DFT results

CsZnAgSe2 (space group Cmme, #67) / r²SCAN / volume of the conventional unit cell: 588.9 Å³ / number of atoms in the cell: 20
Ca2RhIr3Ga4 (space group P-4m2, #115) / r²SCAN / volume of the conventional unit cell (10 atoms): 181.4 Å³
Ca2LuInSe4 (space group Cmmm) / r²SCAN / volume of the conventional unit cell (16 atoms): 430.6 Å³
orthorhombic GeS / r²SCAN+rVV10 / volume of the conventional unit cell: 169.4 Å³ / number of formula units Z: 4